Q: What does r2SCAN with HSE06 band edges give for F on O's site in AgNb(PO4)2 (space group C2/m) (site 4i at 0.24 0 0.11) (remark: further charges may be stable)?
A: The emission maximum assuming radiative hole capture by a center of charge 0 is 1.35 eV.